Calculated properties

r2SCAN meta-GGA run on wolframite-type scandium niobate finished: incompressibility = 180 GPa
r2SCAN meta-GGA run on Ba2 O6 Tc1 Th1 in Fm-3m finished: largest local spin moment inside an integration sphere = 1.69 μ_B